Simulation summary

r2SCAN+rVV10 run on hexagonal Sr₅As₃H [P6₃/mcm] finished: field gradient Vzz (As) = 4.38 ×10²¹ V/m², field gradient's asymmetry (As) = 0.63, quadrupole coupling size (As) = 33.0 MHz, highest NQR line (As) = 17.5 MHz, field gradient Vzz (H) = 0.046 ×10²¹ V/m², field gradient's asymmetry (H) = 0.00
r2SCAN meta-GGA run on monoclinic BaSnV₂O₈ [C2/m] finished: field gradient Vzz (V) = 1.58 ×10²¹ V/m², field gradient's asymmetry (V) = 0.68, quadrupole coupling size (V) = 1.99 MHz, highest NQR line (V) = 0.405 MHz
r2SCAN meta-GGA run on LaPd2Zn10 [Fmmm] finished: field gradient Vzz (La) = -9.47 ×10²¹ V/m², field gradient's asymmetry (La) = 0.84, quadrupole coupling size (La) = 47.2 MHz, highest NQR line (La) = 9.34 MHz, field gradient Vzz (Pd) = -6.78 ×10²¹ V/m², field gradient's asymmetry (Pd) = 0.30
r2SCAN+rVV10 run on monoclinic Bi₂SnS₄ [C2/m] finished: field gradient Vzz (Bi) = 7.05 ×10²¹ V/m², field gradient's asymmetry (Bi) = 0.17, quadrupole coupling size (Bi) = 72.0 MHz, highest NQR line (Bi) = 12.0 MHz, field gradient Vzz (Sn) = 4.70 ×10²¹ V/m², field gradient's asymmetry (Sn) = 0.59
r2SCAN meta-GGA run on tetragonal SrRhIrSi₂ [I4̄m2] finished: field gradient Vzz (Si) = 2.02 ×10²¹ V/m², field gradient's asymmetry (Si) = 0.41
r2SCAN meta-GGA run on hexagonal CaIrIn [P6̄2m] finished: field gradient Vzz (Ca) = -1.18 ×10²¹ V/m², field gradient's asymmetry (Ca) = 0.65, quadrupole coupling size (Ca) = 1.17 MHz, highest NQR line (Ca) = 0.239 MHz, field gradient Vzz (In) = -2.47 ×10²¹ V/m², field gradient's asymmetry (In) = 0.31
r2SCAN+rVV10 run on Cs3Li2SnI9 [P-3m1] finished: field gradient Vzz (Li) = 0.115 ×10²¹ V/m², field gradient's asymmetry (Li) = 0.00, quadrupole coupling size (Li) = 0.111 MHz, highest NQR line (Li) = 0.056 MHz, field gradient Vzz (Sn) = 0.24 ×10²¹ V/m², field gradient's asymmetry (Sn) = 0.00
r2SCAN meta-GGA run on monoclinic ScAs₃O₉ [Cc] finished: field gradient Vzz (Sc) = 1.11 ×10²¹ V/m², field gradient's asymmetry (Sc) = 0.46, quadrupole coupling size (Sc) = 5.91 MHz, highest NQR line (Sc) = 1.24 MHz
r2SCAN+rVV10 run on tetragonal SrSnAs [P4/nmm] finished: field gradient Vzz (Sr) = 7.49 ×10²¹ V/m², field gradient's asymmetry (Sr) = 0.00, quadrupole coupling size (Sr) = 55.3 MHz, highest NQR line (Sr) = 9.21 MHz, field gradient Vzz (Sn) = -18.1 ×10²¹ V/m², field gradient's asymmetry (Sn) = 0.00
r2SCAN+rVV10 run on orthorhombic ordered BaSe₀.₅S₀.₅ [Pmmn] finished: field gradient Vzz (Se) = -0.77 ×10²¹ V/m², field gradient's asymmetry (Se) = 0.76, field gradient Vzz (S) = 0.45 ×10²¹ V/m², field gradient's asymmetry (S) = 0.47, quadrupole coupling size (S) = 0.755 MHz, highest NQR line (S) = 0.391 MHz
r2SCAN meta-GGA run on tetragonal Mg₂RhIr₂Zn₅ [P4/mbm] finished: field gradient Vzz (Mg) = -4.14 ×10²¹ V/m², field gradient's asymmetry (Mg) = 0.86, quadrupole coupling size (Mg) = 19.9 MHz, highest NQR line (Mg) = 5.39 MHz, field gradient Vzz (Rh) = 4.03 ×10²¹ V/m², field gradient's asymmetry (Rh) = 0.00
r2SCAN meta-GGA run on rhombohedral YHfZr₂N₄ [R3m] finished: field gradient Vzz (Y) = -3.87 ×10²¹ V/m², field gradient's asymmetry (Y) = 0.00, field gradient Vzz (Hf) = 3.13 ×10²¹ V/m², field gradient's asymmetry (Hf) = 0.00, quadrupole coupling size (Hf) = 255 MHz, highest NQR line (Hf) = 54.6 MHz